First-principles data

HSE06 with spin–orbit coupling gives p-type carriers in Sr2IrTaO6 (#12) a thermoelectric power (TEP) at 600 K with doping of 1e+18 per cubic centimetre of 801 uV/K, a thermoelectric power (TEP) at 600 K with doping of 1e+19 per cubic centimetre of 603 uV/K, a thermoelectric power (TEP) at 600 K with doping of 1e+20 per cubic centimetre of 405 uV/K and a thermoelectric power (TEP) at 600 K with doping of 1e+21 per cubic centimetre of 209 uV/K.
HSE06 hybrid DFT predicts that SrPb2O2Te (P21/m) has a computed direct band gap of 1.93 eV, a computed Eg (with SOC) of 1.69 eV and a computed lowest direct energy gap with spin–orbit effects of 1.72 eV.
r2SCAN meta-GGA gives Sr4SnO6 (#167) (at 600 K) a lattice contribution to the thermal conductivity along a within one grain of size 100 nm of 1.5 W m-1 K-1, an intragrain lattice thermal conductivity along b for a grain size of 100 nm of 1.5 W m-1 K-1 and a phonon thermal conductivity in the c direction inside one 100 nm grain of 2.2 W m-1 K-1.
AM05 predicts that ordered In0.4Ga0.6Sb (#119) has an atomic volume of 31.2 Å³ per atom.
r2SCAN with HSE06 band edges predicts that In on S's site in CaIn2S4 (Cccm) (site 8l at 0.21 0.93 0, in the growth that favours it most) (remark: further charges may be stable) has an E_form (EF at midgap) of 2.18 eV.
AM05 predicts that Ti2ZnN (P63/mmc) (remark: without LO-TO splitting) has a highest-frequency Γ mode without LO–TO splitting of 636 1/cm.
r2SCAN meta-GGA gives PdBi (P63/mmc) a relative change in cell parameter a (%) for a relative volume change of 1% of 0.33 and a percentage change in lattice constant c for a volume change of 1% of 0.34.
r2SCAN meta-GGA gives Ca3Zn2Ge3 (Cmcm) a computed energy gap of 0.00 eV.
r2SCAN meta-GGA gives K2NaPO4 (#62) (remark: without LO-TO splitting) a highest-frequency Γ mode without LO–TO splitting of 1086 1/cm.
r2SCAN meta-GGA predicts that Ca3Cu6As5 (#59) has a plasma frequency of 2.97 eV, an RMS Fermi velocity of 4.60 ×10⁵ m/s, a ρλ of 27.7 ×10⁻¹⁶ Ω m², a plasma frequency along the direction where it is lowest of 1.83 eV, a Drude plasma energy (maximum over directions) of 3.70 eV and a ρ0λ along the best axis of 17.7 ×10⁻¹⁶ Ω m².
r2SCAN+rVV10 with HSE06 band edges predicts that monolayer ZrS3 supported on Ru(10-11) (remark: the sheet didn't stay whole; this method failed a lab check: a barrier's change between two contacts, against spectra) has a ΦBn of 0.128 eV and a ΦBp of 1.896 eV.
r2SCAN meta-GGA predicts that Mg14CrSb (P-6m2) has a maximum local spin magnetic moment μ_spin within a sphere of 4.09 Bohr magnetons.
HSE06, as a correction to r2SCAN+rVV10 predicts that the (10-10) cadmium hydroxyfluoride surface (#186) (atoms: as cut) has a surface HSE06-calculated ionization energy (IE) of 8.86 eV and a surface HSE06 electron affinity of 4.97 eV.
r2SCAN+rVV10 predicts that β-TeO3(10-11) covered by cubic RhSi(100) (remark: this method failed a lab check: work of separation) has a work of separation of 3.36 J/m2.
r2SCAN+rVV10 gives P212121 BaSiO3(001) on Pnma Sn2S3(001) a work of separation of 0.401 J/m2, a d_min (film–substrate) of 2.13 angstrom and an interface dipole of -1.49 eV.
r2SCAN meta-GGA gives Y3ScS6 (R-3) (at 300 K) a lattice thermal conductivity of 5.1 W m-1 K-1, a lattice thermal conductivity κl in the absence of isotopic disorder of 5.1 W m-1 K-1, a lattice thermal conductivity including grain-boundary scattering (100 nm grains) of 2.8 W m-1 K-1, a lattice contribution to the thermal diffusivity of 3.3 mm²/s, a heat capacity at constant volume (Cv) of 1.54 MJ/(m³ K) and a heat-capacity-weighted anharmonic linewidth-to-frequency ratio in percent of 1.3.
r2SCAN meta-GGA predicts that Zn4MnOS4 (Cm) has an electron mass in a direction 15° away from the perpendicular to the b–c plane of 0.26 m_0 and an effective electron mass m*e (⊥ to that direction) of 0.29 m_0.
r2SCAN+rVV10 and r2SCAN gives MgCd2Se3 (Imm2) (remark: signs depend on the cell's orientation) a d15 coefficient of -9.6 pC/N, a d24 coefficient of 10.2 pC/N, a d31 coefficient of -5.5 pC/N, a d32 coefficient of 4.9 pC/N and a d33 coefficient of 0.7 pC/N.
r2SCAN meta-GGA predicts that VCrCoPt (#47) has a saturation magnetic polarisation Js of 0.59 T and a spin polarization at EF of -3 %.
r2SCAN meta-GGA predicts that Na2LiAuSe2 (#72) has an enthalpy of formation of -1.03 eV/atom.
r2SCAN meta-GGA predicts that Y2ZrNiCu2Al3 (#38) has a nearest-neighbour Ni–Al distance of 2.51 angstrom, a nearest-neighbour Cu–Al distance of 2.61 angstrom, a nearest-neighbour Zr–Ni distance of 2.69 angstrom and a nearest-neighbour Y–Ni distance of 2.87 angstrom.
SevenNet-l3i5 (machine-learned potential) gives TiNb2Mn3 (P4/mmm) a lowest zone-center optical phonon frequency (negative if imaginary) of 80.64 1/cm.
r2SCAN+rVV10 and r2SCAN gives Na2Ga2GeSe6 (#43) (remark: signs depend on the cell's orientation) an e15 of 0.13 C/m2, an e24 of -0.55 C/m2, an e31 of 0.03 C/m2, an e32 of -0.15 C/m2 and an e33 of 0.14 C/m2.
r2SCAN with HSE06 band edges predicts that the Be_i defect in LiBeN (#14) (in the growth that favours it most) has a formation energy in the +2 charge state with the Fermi level at the valence band maximum of -2.51 eV.